Within r²SCAN, rhombohedral Sc2STe2 (space group R-3m) (remark: doubtful: it includes the strain energy of another functional's geometry) is found to have an enthalpy of formation of -1.60 eV atom⁻¹.
Within r²SCAN, tetragonal GaAuTi2 (space group P4/mmm) is found to have an enthalpy of formation of -0.51 eV atom⁻¹.
Within r²SCAN, BaCoN (space group Cmcm) is found to have an enthalpy of formation of -0.53 eV atom⁻¹.
hexagonal IrHf6Se2 (space group P-62m) was studied in r²SCAN, where its enthalpy of formation equals -0.75 eV atom⁻¹.
tetragonal Co3FeLu4C4 (space group P-4m2) was studied in r²SCAN, where its enthalpy of formation equals -0.37 eV atom⁻¹.
Within PET-OMAD-S (machine-learned potential), tetragonal KScTe2 (space group P-421m) is found to have an enthalpy of formation of -1.00 eV atom⁻¹.
Zr2Ru3In (space group P4/mmm) was studied in r²SCAN, where its enthalpy of formation equals -0.55 eV atom⁻¹.
rhombohedral Cr3MgRb3CsCl12 (space group R-3) was studied in r2SCAN+rVV10, where its enthalpy of formation equals -1.97 eV atom⁻¹.
triclinic BiLiBO3 (space group P-1) was studied in r²SCAN, where its enthalpy of formation equals -1.98 eV atom⁻¹.
Within r2SCAN+U+rVV10, triclinic SnGaF7 (space group P-1) is found to have an enthalpy of formation of -2.75 eV atom⁻¹.
Within r²SCAN, monoclinic Nb3ThO9 (space group P21/m) is found to have an enthalpy of formation of -3.14 eV atom⁻¹.
trigonal TcNaRbBr6 (space group P-31c) was studied in r2SCAN+rVV10, where its enthalpy of formation equals -1.15 eV atom⁻¹.
Within rev-vdW-DF2, orthorhombic ReWNb2S8 (space group Amm2) (remark: doubtful: it includes the strain energy of another functional's geometry) is found to have an enthalpy of formation of -1.10 eV atom⁻¹.
Within SOGGA, tetragonal CdMgSe2 (space group P-4m2) is found to have an enthalpy of formation of -0.82 eV atom⁻¹.
A statistically disordered mixed crystal of Ta0.75Zr0.25Ir3 (space group Pm-3m) was studied in r²SCAN, where its enthalpy of formation equals -0.77 eV atom⁻¹.
tetragonal NbZrHfSb (space group I4/mmm) was studied in HSE06, where its enthalpy of formation equals -0.45 eV atom⁻¹.
Within PBEsol, trigonal Ni2PbF6 (space group P-31m) is found to have an enthalpy of formation of -1.89 eV atom⁻¹.
monoclinic SnV2PtS8 (space group P2/m) was studied in optB86b-vdW (remark: doubtful: it includes the strain energy of another functional's geometry), where its enthalpy of formation equals -0.67 eV atom⁻¹.
tetragonal Ga2Rh4MnCr (space group P4/mmm) was studied in r²SCAN, where its enthalpy of formation equals -0.60 eV atom⁻¹.
orthorhombic Au4Pt23Mg7 (space group Cmmm) was studied in r²SCAN, where its enthalpy of formation equals -0.51 eV atom⁻¹.
hexagonal InMoTiC (space group P63mc) was studied in SevenNet-0 (machine-learned potential), where its enthalpy of formation equals -0.47 eV atom⁻¹.
Within r²SCAN, La6Pd5Pt (space group Immm) is found to have an enthalpy of formation of -0.84 eV atom⁻¹.
Within r2SCAN+U, tetragonal Mo2NbCrO10 (space group P4/n) is found to have an enthalpy of formation of -2.20 eV atom⁻¹.
Tl2BaTe2 (space group R-3m) was studied in HSE06+D3, where its enthalpy of formation equals -0.93 eV atom⁻¹.
cubic AlCoFeSi (space group F-43m) was studied in r²SCAN, where its enthalpy of formation equals -0.40 eV atom⁻¹.
Within PET-OMAD-S (machine-learned potential), monoclinic AgYS2 (space group C2) is found to have an enthalpy of formation of -1.36 eV atom⁻¹.
Within r²SCAN, half-Heusler CoNbGe is found to have an enthalpy of formation of -0.51 eV atom⁻¹.
Within r²SCAN, ScPd2Zn3 (space group P6/mmm) is found to have an enthalpy of formation of -0.59 eV atom⁻¹.
Zr2TiIr3 (space group Imma) was studied in r²SCAN, where its enthalpy of formation equals -0.92 eV atom⁻¹.
rhombohedral GaTi6N (space group R-3) was studied in LDA (remark: doubtful: it includes the strain energy of another functional's geometry), where its enthalpy of formation equals -0.77 eV atom⁻¹.
tetragonal AgTa4Se2 (space group I4/mmm) was studied in r2SCAN+rVV10, where its enthalpy of formation equals -0.32 eV atom⁻¹.
Within r²SCAN, MnIrSn (space group F-43m) is found to have an enthalpy of formation of -0.33 eV atom⁻¹.